DFT results

Compound	Symmetry	Case	Functional	Result
monoclinic Pd$_2$AsTe (010) surface	#14	film thickness 9.7 Å	HSE06 hybrid DFT	density of states within about 0.2 eV of the Fermi energy 0.405 states/eV per atom
rhombohedral RhAgTe$_2$	#166	-	r2SCAN meta-GGA	density of states within about 0.2 eV of the Fermi energy 0.135 states/eV per atom; Voigt–Reuss–Hill shear modulus 15.10 GPa; Young's modulus (Voigt–Reuss–Hill average) 42.10 GPa; c$_{11}$ 90.33 GPa; c$_{12}$ 39.88 GPa; c$_{13}$ 46.21 GPa
monoclinic Fe$_2$Ca$_2$Ge$_2$N (010) surface	#12	film thickness 9.8 Å	r2SCAN meta-GGA	density of states within about 0.2 eV of the Fermi energy 0.630 states/eV per atom
orthorhombic Rh$_3$Co$_2$Ru$_3$	#25	-	r2SCAN meta-GGA	density of states within about 0.2 eV of the Fermi energy 1.062 states/eV per atom; spin polarization near the Fermi level 2.87 %; largest atomic spin magnetic moment 1.940 μB